* Ni5InSi [P4/mmm]: r2SCAN average QTAIM atomic volume of Ni 12.4 Å³, average QTAIM atomic volume of In 14.4 Å³, average QTAIM atomic volume of Si 10.5 Å³
* Y5CoTe2 [Pnma]: r²SCAN+rVV10 distance between the nearest yttrium and cobalt atoms 2.72 Å, distance between the nearest yttrium and tellurium atoms 3.11 Å
* orthorhombic Sb2Se3: r²SCANh ΔHf -0.3 eV atom⁻¹ [measured: formation enthalpy = -128.7 kJ/mol (298.15 K)]
* SrCa2Pd6Pt3 [R-3m]: r2SCAN ΔHf -0.6 eV atom⁻¹
* SrIr6SiAs3 [P-6m2]: r2SCAN optical dielectric constant (real part, 633 nm) 13, absorptive part ε2 of the complex permittivity for 633 nm light 18
* V14PdIr [Pm-3m]: r2SCAN mean atomic volume 13 Å³ per atom
* 3C-SiC [F-43m], strontium dopant on a silicon site, growth conditions giving the lowest defect formation energy: r²SCAN with HSE06 band edges ΔEf(q = +2) with the Fermi energy at the VBM 5.91 eV, ΔEf(q = +1) with the Fermi energy at the VBM 6.56 eV, ΔEf(q = 0) with the Fermi energy at the VBM 7.74 eV, ΔEf(q = -1) with the Fermi energy at the VBM 9.42 eV, ΔEf(q = -2) with the Fermi energy at the VBM 11.67 eV
* full-Heusler Ru2ZrSn, 600 K: r2SCAN phononic part of the thermal conductivity 14 W/mK, isotopically pure lattice thermal conductivity 16 W/mK, κL at 100 nm grain size 11 W/mK, lattice thermal diffusivity 5.6 mm²/s, volumetric heat capacity at constant volume 2.45 MJ/(m³ K), mode-heat-capacity-weighted average anharmonic linewidth as a percentage of frequency 0.50